Crystal; Space group; Method; Maximum atomic magnetic moment μ_max [Bohr magnetons]; Volume magnetization μ0M [T]; Absolute DOS spin polarization at EF [%]; Ferromagnetic stabilization energy relative to the lowest competing magnetic order [meV per magnetic atom]
GdBeGe; P6_3/mmc, No. 194; r2SCAN; 7.24; 1.61; 40; 33